Computed values

| Compound | Space group | Case | Method | Result |
|---|---|---|---|---|
| LiCd2GaTe4 | I-42m | - | HSE06 | enthalpy of formation -0.67 eV atom⁻¹ |
| hexagonal ZnO(0001)A grown on trigonal SnS2(0001) | - | - | r2SCAN+rVV10 with HSE06 band edges | band offset VBM(ZnO) − VBM(SnS2) -0.912 eV; band offset CBM(ZnO) − CBM(SnS2) -0.673 eV |
| Sr2Rh2Sb | C2/c | - | r2SCAN | Vzz at the Sr nucleus 7.31 ×10²¹ V/m²; asymmetry parameter of the electric field gradient at Sr 0.98; magnitude of CQ(Sr) 53.9 MHz; position of the highest-frequency peak in the strontium NQR spectrum 8.24 MHz; Vzz at the Rh nucleus -7.77 ×10²¹ V/m²; asymmetry parameter of the electric field gradient at Rh 0.51 |
| Sn3CuSr2 | Cm | - | HSE06 | bulk modulus B0 40 GPa |
| NaTmS2O8 | P21/m | at 300 K | r2SCAN | κ-weighted median phonon group velocity for transport along the most conductive direction 1.8 km/s; median phonon scattering time for heat-carrying modes in the direction of best heat conduction 5.5 ps |
| Al4Ga3PtSr2 | P-4m2 | - | r2SCAN | free-carrier plasma frequency 4.36 eV; root-mean-square Fermi velocity 7.27 ×10⁵ m/s; ρ·λ 20.1 ×10⁻¹⁶ Ω m²; smallest principal plasma frequency 2.59 eV; maximum plasma energy ħω_p 5.01 eV; ρλ product along the best axis 15.3 ×10⁻¹⁶ Ω m² |
| CdNa2Ge2Se6 | Cc | - | r2SCAN+rVV10 | energy above the convex hull 5 meV/atom; cohesive energy (E_coh) 3.24 eV atom⁻¹; density ρ 4.32 g/cm^3 |
| LaCoSn | C2/m | - | r2SCAN | slope of ln(magnetic moment) vs. ln(volume) 4.19; B 46.6 GPa |
| ZnNi12Fe3 | P4/mmm | - | r2SCAN | density ρ 8.95 g/cm^3; signed distance to the hull of all other phases (positive above) 0 meV/atom; cohesive energy (E_coh) 4.59 eV atom⁻¹; electronic density of states at the Fermi level N(EF) 0.48 per eV per atom |
| HgCuAgSiSe4 | I-4 | - | PBEsol | frequency of the lowest Γ-point optical mode (negative values denote imaginary frequencies) 24.74 cm^-1; average lattice thermal conductivity at 300 K 0.881 W/(m·K); κL,c(300 K) 0.760 W/(m·K); κl,avg (300 K, no isotope scattering) 0.886 W/(m·K) |
| Ta8Fe | I4/mmm | - | r2SCAN | modulus of rigidity 51 GPa; Young's modulus E 142 GPa |
| GaPtAgO4 | Imma | - | r2SCAN | bulk modulus B0 163 GPa |
| Sr2Mn2CmO7 | I4mm | - | r2SCAN+U | computed Eg 0.00 eV |
| Ca5Sb2Te2 | Cmce | - | HSE06 | largest eigenvalue of the κl tensor at 300 K (HSE06 + BTE) 0.94 W/(m·K) |
| Pt2PdFeO6 | Cmmm | - | HSE06 | electronic contribution to the dielectric constant 7.28; RI 2.70; birefringence magnitude 0.156; reflectance in the transparent region below the gap 0.211; electronic dipole polarizability 18.1 Å³ per formula unit |
| HfTe | P4/nmm | - | r2SCAN | net magnetization 0.00 μ_B/atom |